Simulation summary

With r²SCAN with spin–orbit coupling, we obtain for OsTc2O8 in P-3m1 a valence spin splitting of 0.00 meV, a valence spin splitting coefficient α of 0.00 eV Å, a conduction spin splitting of 0.00 meV and a conduction spin splitting coefficient α of 0.00 eV Å.
Calculations on monoclinic dibarium trisilicate in P21 with DFT-r2SCAN yield an energy above hull of 0.0 meV/atom, a cohesive energy of 6.34 eV/atom and a density of 3.96 g/cm³. In the lab, Ba2Si3O8 (phase not stated) shows a density of 3.93 g/cm³ (given as specific gravity).
Calculations on C2/m TaAs2(10-1)/P-3m1 BaMg2Bi2(0001) with r²SCAN+rVV10 yield a shortest distance across of 2.60 Å.
Calculations on orthorhombic GdSr2O4 in Pbam with DFT-PBEsol yield a formation energy of -2.84 eV per atom.